Computed values

Q: What does DFT-PBEsol give for tetragonal KIr₂Ge₂ in No. 139?
A: The net magnetic moment is 0.00 μB per formula unit.

Q: What does DFT (r2SCAN) give for alpha-ruthenium tetraphosphide?
A: The net magnetic moment is 0.00 μB per formula unit.

Q: What does DFT (r2SCAN) give for Ta4BeB7 in P-6m2?
A: The net magnetic moment is 0.00 μB per formula unit.

Q: What does r2SCAN+U+rVV10 give for triclinic HgWCl₄ in No. 2?
A: The net magnetic moment is 0.00 μB per formula unit.

Task: estimate the DFT (r2SCAN) result for Na4IrO4 in I4/m.
Answer: net magnetic moment 0.45 μB per formula unit

Task: estimate the DFT (r2SCAN) result for orthorhombic perovskite yttrium cobaltite.
Answer: net magnetic moment 0.00 μB per formula unit

Q: What does r2SCAN+rVV10 give for triclinic MnGe₂Se₄ in No. 2?
A: The net magnetic moment is 0.00 μB per formula unit.

Q: What does DFT (r2SCAN) give for Zn7Be7Se10S4 in Cc?
A: The net magnetic moment is 0.00 μB per formula unit.